rhombohedral Cd3VCl8 [R-3m, rhombohedral] was studied in r2SCAN+U+rVV10, where its effective hole mass parallel to the ab plane equals 16 m_e and its hole effective mass along [001] equals 36 m_e.

monoclinic LiMgAl3H12 (lithium magnesium alanate) [P21/c, monoclinic] was studied in r2SCAN, where its effective mass of holes at 11° to the bc-plane normal equals 3.4 m_e, its hole effective mass along [010] equals 7.8 m_e and its effective mass of holes at 11° to the c-axis equals 9.1 m_e.

Within r2SCAN, trigonal Li2PuF6 [P-31m, trigonal] is found to have an effective hole mass parallel to the ab plane of 31 m_e and a hole effective mass along [001] of 8.9 m_e.

Within r2SCAN, NaTiVS4 [Cm] is found to have a hole effective mass along [010] of 0.56 m_e, an effective mass of holes at 11° to the c-axis of 2.9 m_e and an effective mass of holes at 11° to the bc-plane normal of 5.1 m_e.

N2TeSe2 [C2/m] was studied in r2SCAN+rVV10, where its hole effective mass along the a axis equals 0.54 m_e and its hole effective mass along [010] equals 0.61 m_e.

monoclinic CaHCl3 [P21/c, monoclinic] was studied in r2SCAN+rVV10, where its m* of holes at 5° from the normal to (001) equals 2.2 m_e, its hole effective mass along [010] equals 3.5 m_e and its effective hole mass along a direction 5° from the a axis equals 5.2 m_e.

Within r2SCAN+rVV10, Tl3YAc2S6 [C2/m] is found to have a mh* (⊥ ab plane) of 0.26 m_e, a hole effective mass along the a axis of 0.56 m_e and a hole effective mass along [010] of 0.57 m_e.

monoclinic C12H12CoS [C2, monoclinic] was studied in r2SCAN+rVV10, where its hole effective mass along [010] equals 3.1 m_e.

Within r2SCAN+rVV10, orthorhombic WMoSe4 [Cmm2, orthorhombic] is found to have a hole effective mass along the a axis of 0.84 m_e, a hole effective mass along [010] of 0.99 m_e and a hole effective mass along [001] of 1.1 m_e.

Within r2SCAN, ZnP4 [P41212] is found to have an effective hole mass parallel to the ab plane of 1.0 m_e and a hole effective mass along [001] of 1.0 m_e.

trigonal CsLaMo2O8 [P-3m1, trigonal] was studied in r2SCAN, where its effective hole mass parallel to the ab plane equals 5.2 m_e and its hole effective mass along [001] equals 7.1 m_e.

alpha-CoI2 [P-3m1] was studied in r2SCAN+U+rVV10, where its effective hole mass parallel to the ab plane equals 1.1 m_e and its hole effective mass along [001] equals 32 m_e.